We ran r²SCAN+D3(BJ) on rhombohedral RhSb<sub>3</sub>S<sub>8</sub> in R-3m, no. 166 and found that its conventional cell volume (hexagonal axes) is 782.8 Å³ and its number of atoms in the cell is 36.